K$_{2}$Ag$_{2}$SnSe$_{4}$ (P2/c); r2SCAN+rVV10; elastic constant (C11): 44.2 GPa; elastic constant (C12): 20.3 GPa; elastic constant (C13): 20.1 GPa; elastic constant (C22): 42.4 GPa; elastic constant (C23): 25.1 GPa; elastic constant (C33): 36.1 GPa
Y2Pt3 (C2/m); DFT-r2SCAN; elastic constant (C44): 67.0 GPa; elastic constant (C55): 27.7 GPa; elastic constant (C66): 47.6 GPa; elastic constant (C15): 2.8 GPa; elastic constant (C25): 1.5 GPa; elastic constant (C35): -6.1 GPa
TiNbSbO6 (P-1); DFT-r2SCAN; elastic constant (C11): 210 GPa; elastic constant (C12): 74.4 GPa; elastic constant (C13): 92.0 GPa; elastic constant (C22): 193 GPa; elastic constant (C23): 59.8 GPa; elastic constant (C33): 217 GPa
stannite Cu$_{2}$MnGeSe$_{4}$; DFT-r2SCAN; elastic constant (C11): 85.3 GPa; elastic constant (C12): 57.6 GPa; elastic constant (C13): 53.2 GPa; elastic constant (C33): 82.9 GPa; elastic constant (C44): 33.2 GPa; elastic constant (C66): 35.6 GPa
C$_{18}$H$_{6}$Ca$_{3}$O$_{12}$ (R$\bar{3}$); r2SCAN+rVV10; elastic constant (C15): 1.6 GPa
CuZnGe2O6 (C2/c); DFT-r2SCAN (remark: elastically unstable); elastic constant (C11): 194 GPa; elastic constant (C12): 75.2 GPa; elastic constant (C13): 69.8 GPa; elastic constant (C22): 164 GPa; elastic constant (C23): 108 GPa; elastic constant (C33): 250 GPa
Fe$_{3}$Co (C2/m); DFT-r2SCAN; elastic constant (C11): 353 GPa; elastic constant (C12): 105 GPa; elastic constant (C13): 128 GPa; elastic constant (C22): 346 GPa; elastic constant (C23): 140 GPa; elastic constant (C33): 320 GPa
SrN (C2/m); DFT-r2SCAN; elastic constant (C11): 75.9 GPa; elastic constant (C12): 17.2 GPa; elastic constant (C13): 27.5 GPa; elastic constant (C22): 93.6 GPa; elastic constant (C23): 25.0 GPa; elastic constant (C33): 102 GPa
InHf$_{4}$S$_{8}$ (R$\bar{3}$m); r2SCAN+rVV10; elastic constant (C11): 121 GPa; elastic constant (C12): 22.0 GPa; elastic constant (C13): 2.8 GPa; elastic constant (C33): 21.3 GPa; elastic constant (C44): 10.5 GPa; elastic constant (C14): -3.9 GPa
YSbO$_{4}$ (P2$_{1}$/c); DFT-r2SCAN (remark: elastically unstable); elastic constant (C46): -0.4 GPa
(H$_{3}$O)Br·H$_{2}$O (P2$_{1}$/c); r2SCAN+rVV10; elastic constant (C11): 20.4 GPa; elastic constant (C12): 11.3 GPa; elastic constant (C13): 13.8 GPa; elastic constant (C22): 27.7 GPa; elastic constant (C23): 13.9 GPa; elastic constant (C33): 30.8 GPa
Sc$_{5}$MgCu$_{4}$ (P4/mmm); DFT-r2SCAN; elastic constant (C11): 128 GPa; elastic constant (C12): 56.1 GPa; elastic constant (C13): 58.7 GPa; elastic constant (C33): 103 GPa; elastic constant (C44): 55.5 GPa; elastic constant (C66): 45.7 GPa
Bi2SbSe4 (C2/m); r2SCAN+rVV10; elastic constant (C46): 0.7 GPa
Pd$_{4}$Cu$_{3}$Zn$_{2}$ (P$\bar{3}$m1); DFT-r2SCAN; elastic constant (C11): 264 GPa; elastic constant (C12): 129 GPa; elastic constant (C13): 107 GPa; elastic constant (C33): 263 GPa; elastic constant (C44): 38.1 GPa; elastic constant (C14): -38.0 GPa
Ti$_{3}$TaMn (C2/m); DFT-r2SCAN; elastic constant (C11): 234 GPa; elastic constant (C12): 101 GPa; elastic constant (C13): 118 GPa; elastic constant (C22): 283 GPa; elastic constant (C23): 96.2 GPa; elastic constant (C33): 235 GPa
La2Mg4CoCu (Amm2); DFT-r2SCAN; elastic constant (C11): 62.2 GPa; elastic constant (C12): 43.9 GPa; elastic constant (C13): 28.3 GPa; elastic constant (C22): 73.8 GPa; elastic constant (C23): 25.8 GPa; elastic constant (C33): 85.0 GPa
Y$_{2}$Ir$_{3}$Zn (R$\bar{3}$m); DFT-r2SCAN; elastic constant (C11): 283 GPa; elastic constant (C12): 123 GPa; elastic constant (C13): 115 GPa; elastic constant (C33): 284 GPa; elastic constant (C44): 44.4 GPa; elastic constant (C14): 12.1 GPa
SrSc$_{3}$(BO$_{3}$)$_{4}$ (R32); DFT-r2SCAN; elastic constant (C11): 266 GPa; elastic constant (C12): 134 GPa; elastic constant (C13): 94.9 GPa; elastic constant (C33): 149 GPa; elastic constant (C44): 45.1 GPa; elastic constant (C14): 28.5 GPa
Ag$_{2}$Cr$_{2}$O$_{7}$ (P$\bar{1}$); DFT-r2SCAN; elastic constant (C11): 56.4 GPa; elastic constant (C12): 38.5 GPa; elastic constant (C13): 41.4 GPa; elastic constant (C22): 71.3 GPa; elastic constant (C23): 43.5 GPa; elastic constant (C33): 83.8 GPa
C5H6N6S4 (P-1); r2SCAN+rVV10; elastic constant (C44): 5.1 GPa; elastic constant (C55): 13.1 GPa; elastic constant (C66): 9.4 GPa; elastic constant (C14): 0.6 GPa; elastic constant (C15): -1.0 GPa; elastic constant (C16): -7.1 GPa
ScCu$_{3}$Zn$_{2}$ (P6$_{3}$/mmc); DFT-r2SCAN; elastic constant (C11): 185 GPa; elastic constant (C12): 102 GPa; elastic constant (C13): 74.5 GPa; elastic constant (C33): 162 GPa; elastic constant (C44): 29.4 GPa
Rh$_{2}$ZnIn$_{2}$ (Immm); DFT-r2SCAN; elastic constant (C11): 198 GPa; elastic constant (C12): 120 GPa; elastic constant (C13): 105 GPa; elastic constant (C22): 242 GPa; elastic constant (C23): 88.1 GPa; elastic constant (C33): 189 GPa
BaYAgO$_{3}$ (P2$_{1}$/m); DFT-r2SCAN; elastic constant (C46): 0.5 GPa
CoRu$_{3}$Al$_{4}$ (I4/mmm); DFT-r2SCAN; elastic constant (C11): 366 GPa; elastic constant (C12): 84.6 GPa; elastic constant (C13): 129 GPa; elastic constant (C33): 337 GPa; elastic constant (C44): 134 GPa; elastic constant (C66): 100 GPa